Computed values

tetragonal Fe5NiGa2 [#139], (100) biaxial strain, ε = -2%
functional: CHGNet 0.3.0 (machine-learned potential)
ΔE vs. the undeformed cell: 5.960 meV atom⁻¹
average in-plane normal stress (+ tensile, − compressive): -3.965 GPa

trigonal NaBaVF6 [#149], (0001) biaxial strain, ε = +1%
functional: SevenNet-l3i5 (machine-learned potential)
ΔE vs. the undeformed cell: 0.590 meV atom⁻¹
average in-plane normal stress (+ tensile, − compressive): 0.553 GPa

tetragonal B3As2Sb [#119], (001) biaxial strain, ε = -1%
functional: OFR2
ΔE vs. the undeformed cell: 2.650 meV atom⁻¹
average in-plane normal stress (+ tensile, − compressive): -2.752 GPa

orthorhombic ruthenium diboride, +2.25% [001]/[100] shear strain
functional: PET-OMat-S (machine-learned potential)
ΔE vs. the undeformed cell: 1.766 meV atom⁻¹
shear stress: 2.686 GPa

orthorhombic ordered Sn0.4Ge0.6Se [#71], (001) biaxial strain, ε = +1.5%
functional: DFT-r2SCAN
ΔE vs. the undeformed cell: 3.738 meV atom⁻¹
average in-plane normal stress (+ tensile, − compressive): 1.703 GPa

tetragonal SnGe4C [#119], (001) biaxial strain, ε = +1.5%
functional: DFT-r2SCAN
ΔE vs. the undeformed cell: 3.744 meV atom⁻¹
average in-plane normal stress (+ tensile, − compressive): 1.977 GPa

tetragonal LaAgIn5 [#123], (001) biaxial strain, ε = -1.5%
functional: PET-MAD-S 1.6 (machine-learned potential)
ΔE vs. the undeformed cell: 1.997 meV atom⁻¹
average in-plane normal stress (+ tensile, − compressive): -0.813 GPa

rhombohedral PuO [#166], +1.6% [1-100] uniaxial strain
functional: MACE-MPA-0 (machine-learned potential)
remark: doubtful
ΔE vs. the undeformed cell: 1.860 meV atom⁻¹
uniaxial normal stress (compression negative): 2.476 GPa

tetragonal strontium dioxide [#139], -1% [100] uniaxial strain
functional: r²SCAN+SOC
ΔE vs. the undeformed cell: 0.671 meV atom⁻¹
uniaxial normal stress (compression negative): -1.515 GPa

trigonal Cd2ZnTe3 [#156], (0001) biaxial strain, ε = +0.5%
functional: Stillinger-Weber (force field)
ΔE vs. the undeformed cell: 0.432 meV atom⁻¹
average in-plane normal stress (+ tensile, − compressive): 0.441 GPa

tetragonal SnSi2 [#141], (001) biaxial strain, ε = -1.5%
functional: GFN1-xTB (tight binding)
ΔE vs. the undeformed cell: 3.518 meV atom⁻¹
average in-plane normal stress (+ tensile, − compressive): -1.504 GPa

orthorhombic lanthanum orthotantalate, (100) biaxial strain, ε = -3%
functional: SG4
ΔE vs. the undeformed cell: 17.50 meV atom⁻¹
average in-plane normal stress (+ tensile, − compressive): -6.866 GPa

c-boron monoarsenide, -1.5% [001] uniaxial strain
functional: PET-MAD-S 1.6 (machine-learned potential)
ΔE vs. the undeformed cell: 1.975 meV atom⁻¹
uniaxial normal stress (compression negative): -3.180 GPa

monoclinic ordered Rb0.5K0.5SbS2 [#5], (001) plane strained biaxially by +1.6%, remaining dimensions unchanged
functional: DFT-r2SCAN
ΔE vs. the undeformed cell: 1.664 meV atom⁻¹
average in-plane normal stress (+ tensile, − compressive): 0.509 GPa